{"compound": "Li3CuS2", "space_group": "Ibam", "method": "HSE", "calculated minimum direct energy gap [eV]": 3.10}
{"compound": "vacancy-ordered double perovskite Cs2TiCl6", "method": "GGA-PBE", "calculated minimum direct energy gap [eV]": 2.28}
{"compound": "chalcopyrite CdSiAs2", "space_group": "I-42d", "method": "HSE", "calculated minimum direct energy gap [eV]": 1.51, "experimental value": "band gap 1.6 eV (chalcopyrite, 298 K)"}
{"compound": "PbCO3", "space_group": "P2_13", "method": "HSE", "calculated minimum direct energy gap [eV]": 5.58, "experimental value": "PbCO3 (Pnma): band gap 4.4 eV"}
{"compound": "CsRbPtAs2", "space_group": "Cmcm", "method": "HSE", "calculated minimum direct energy gap [eV]": 1.37}
{"compound": "CsRbK4P2", "space_group": "R-3m", "method": "HSE", "calculated minimum direct energy gap [eV]": 1.95}
{"compound": "NaNH2", "space_group": "Pmmn", "method": "HSE", "calculated minimum direct energy gap [eV]": 3.29}
{"compound": "orthorhombic Ca3AsN", "method": "r²SCAN", "calculated minimum direct energy gap [eV]": 1.26}
{"compound": "Na4Al3Ti3O12Cl", "space_group": "P-43n", "method": "r²SCAN", "calculated minimum direct energy gap [eV]": 5.34}
{"compound": "Li3AgI4", "space_group": "P-43m", "method": "HSEsol", "calculated minimum direct energy gap [eV]": 4.19, "crystallographic density D_x [g/cc]": 4.10, "energy relative to competing phases [meV atom⁻¹]": 1}
{"compound": "Cs3LaF6", "space_group": "C2/m", "method": "HSE", "calculated minimum direct energy gap [eV]": 7.70}
{"compound": "Cs2PdBr2Cl3", "space_group": "I4/mmm", "method": "HSE", "calculated minimum direct energy gap [eV]": 1.33, "crystallographic density D_x [g/cc]": 3.62}
{"compound": "NiCr3O6", "space_group": "P1", "method": "r2SCAN+U", "calculated minimum direct energy gap [eV]": 0.21}
{"compound": "AgScSe2", "space_group": "R-3m", "method": "HSE", "calculated minimum direct energy gap [eV]": 2.52}
{"compound": "LiSnBO3", "space_group": "P-1", "method": "HSE", "calculated minimum direct energy gap [eV]": 3.99}
{"compound": "AgC2O2", "space_group": "C2/m", "method": "HSE", "calculated minimum direct energy gap [eV]": 2.41}
{"compound": "Cs2TlPBr6", "space_group": "Fm-3m", "method": "HSE", "calculated minimum direct energy gap [eV]": 1.19}
{"compound": "K3Ta3O6(BO3)2", "space_group": "P-62m", "method": "HSE", "calculated minimum direct energy gap [eV]": 4.41, "experimental value": "band gap 4.0 eV (tungsten bronze)"}
{"compound": "BiHg2BeF7", "space_group": "Pc", "method": "HSE", "calculated minimum direct energy gap [eV]": 4.25, "calculated E_gap with SO coupling [eV]": 4.09, "crystallographic density D_x [g/cc]": 6.55, "energy relative to competing phases [meV atom⁻¹]": 39}
{"compound": "RbBrCl2", "space_group": "P6222", "method": "HSE", "calculated minimum direct energy gap [eV]": 4.06}
{"compound": "Cs2(IO3)I", "space_group": "R3m", "method": "r2SCAN+rVV10", "calculated minimum direct energy gap [eV]": 3.98}
{"compound": "La3YO4F4", "space_group": "P-43m", "method": "HSE", "calculated minimum direct energy gap [eV]": 5.93}
{"compound": "AgOCN", "space_group": "P2_1/m", "method": "HSE", "calculated minimum direct energy gap [eV]": 4.67}
{"compound": "Na2GeN2", "space_group": "C2/c", "method": "HSE", "calculated minimum direct energy gap [eV]": 3.00}
{"compound": "Ag3SbS3", "space_group": "R3", "method": "r²SCAN", "calculated minimum direct energy gap [eV]": 2.07}
{"compound": "CsRb2Au3Te3", "space_group": "R-3c", "method": "HSE", "calculated minimum direct energy gap [eV]": 2.47}
{"compound": "K2LiYSb2", "space_group": "P-4m2", "method": "HSE", "calculated minimum direct energy gap [eV]": 2.34}
{"compound": "LaB3O6", "space_group": "P2_1", "method": "GGA-PBE", "calculated minimum direct energy gap [eV]": 4.49}
{"compound": "KBiHfS4", "space_group": "Pmm2", "method": "r2SCAN+rVV10", "calculated minimum direct energy gap [eV]": 1.56}
{"compound": "BAs", "space_group": "P6_3mc", "method": "HSE", "calculated minimum direct energy gap [eV]": 3.24, "experimental value": "BAs (F-43m): smallest direct gap 4.12 eV (298 K, ellipsometry)"}
{"compound": "Ag3I5", "space_group": "C2", "method": "HSE", "calculated minimum direct energy gap [eV]": 1.99}
{"compound": "tetradymite-type Bi2Te2Se", "space_group": "R-3m", "method": "HSE", "calculated minimum direct energy gap [eV]": 0.76, "experimental value": "band gap 0.3 eV (n-type)"}